KSn(C₂O₄)F (101) surface [No. 14], top layer 2 O (out of 3 O), then SnC, C, O (out of 3 O) and OF, from the bulk band edges; r2SCAN+rVV10; surface IP: 6.1 eV
LiSrBi [No. 62]; r2SCAN+rVV10; E_form: -1.0 eV atom⁻¹
Al3InAsSb3 [Cm]; EV93; electron band mass: 0.17 m_e
CrB-type HfAl; r²SCAN; Hf RMS displacement per axis at 0 K: 0.031 Å; Al RMS displacement per axis at 0 K: 0.049 Å
Nb₂MnIr₃ [No. 10]; HISS; total magnetic moment per atom: 0.4 Bohr magnetons per atom
Li₃Tb₂HoSe₆ [No. 12]; r2SCAN shifted to the HSE06 gap (remark: 4f levels left out); theoretical absorption edge offset above Eg: 1.14 eV; lowest photon energy with direct absorption coefficient α_dir ≥ 10 μm⁻¹: 3.53 eV; α_direct at λ = 589 nm: 0.00 per μm; ideal PCE at 0.5 μm absorber thickness (direct transitions only): 0.9 %
NiAl₇ [No. 139]; GGA-PBEsol (remark: without LO-TO splitting); highest phonon wavenumber at q = 0 (without LO–TO splitting): 367 cm⁻¹
TaFeNi₂ [No. 123]; r²SCAN; N_5d(EF) of Ta in states/(eV·Ta atom): 0.23; N_3d(EF) of Fe in states/(eV·Fe atom): 0.88; N_3d(EF) of Ni in states/(eV·Ni atom): 0.28
Ta₂WSiC₄ [No. 156], under biaxial strain of -0.8% in the (0001) plane; DFT-LDA; density of states within about 0.2 eV of the Fermi energy: 0.492 states/eV per atom; strain-induced change in total energy: 1.648 meV atom⁻¹; average in-plane normal stress (+ tensile, − compressive): -2.667 GPa
Mg3(BO3)2 [Pnnm], electrons; r2SCAN + spin-orbit coupling; thermoelectric power at 300 K and a carrier density of 1e+18 cm⁻³: -393 μV/K; thermoelectric power at 300 K and a carrier density of 1e+19 cm⁻³: -204 μV/K; thermoelectric power at 300 K and a carrier density of 1e+20 cm⁻³: -63 μV/K
Ca₂Rh₃Sb [No. 166]; r²SCAN; mean Ca Bader volume: 13.2 Å³; mean Rh Bader volume: 21.9 Å³; mean Sb Bader volume: 22.0 Å³
Mg₁₁MnB₄N₁₂ [No. 139], middle impurity pair; SevenNet-l3i5 (machine-learned potential); energy of the pair relative to the two isolated defects: 0.067 eV
ZrNi₄P₂ [No. 136]; r²SCAN; Zr RMS displacement per axis at 298 K: 0.065 Å; Ni RMS displacement per axis at 298 K: 0.070 Å; P RMS displacement per axis at 298 K: 0.065 Å
TlHF2, (100) film, about 9 Å thick (on the ordered crystal's own axes); HSE; IP: 7.5 eV
CaIn₂CrF₆ [No. 59]; r2SCAN+U; NN Cr–F separation: 1.96 Å; NN Ca–F separation: 2.21 Å; NN In–F separation: 2.33 Å
WRhPt [I4mm]; r²SCAN; theoretical band gap including spin-orbit coupling: 0.00 eV
Mg₂Si₂GeO₈ [No. 5]; rigid-ion Morse (force field); lowest Γ-point phonon frequency excluding acoustic modes (imaginary reported as negative): 146.5 cm⁻¹
body-centered cubic Ag, +3.6% strain along the [001] axis, no transverse cell relaxation; GGA-PBEsol; density of states within about 0.2 eV of the Fermi energy: 0.284 states/eV per atom; Fermi-surface average of vF: 13.67 10⁵ m/s; strain-induced change in total energy: 3.939 meV atom⁻¹; uniaxial stress (tension positive): 2.804 GPa
C₁₂H₈N₂O₉P₂VZn₂ [No. 2]; r2SCAN+rVV10; TCW: 0.52 K
Ag₃NbTe₄ [No. 215]; r2SCAN+rVV10 and r2SCAN (remark: signs depend on the cell's orientation); e14 component of the piezoelectric stress tensor: -0.11 C/m²
Ca2GaAlO5 [Ima2], at 600 K; r²SCAN; lattice thermal conductivity: 3.2 W/mK; κ_lat without phonon-isotope scattering: 3.2 W/mK; lattice thermal conductivity κL for 100 nm grains: 2.7 W/mK; lattice contribution to the thermal diffusivity: 0.95 mm²/s; CV per unit volume: 3.32 MJ/(m³ K); anharmonic phonon linewidth as a percentage of phonon frequency (weighted by heat capacity): 6.6
CePtZn [Pnma], (001) surface, ending in Ce over Pt; r²SCAN; surface energy γ: 1.3 J/m2
CaNiGe₃ [No. 107]; r²SCAN; N_3d(EF) of Ca in states/(eV·Ca atom): 0.14; N_3d(EF) of Ni in states/(eV·Ni atom): 0.35; N_4s(EF) of Ge in states/(eV·Ge atom): 0.045; N_4p(EF) of Ge in states/(eV·Ge atom): 0.28
CsCu2TcCl8 [C2/m]; r2SCAN+U+rVV10; E_above_hull: 93 meV atom⁻¹; theoretical density: 3.45 g cm⁻³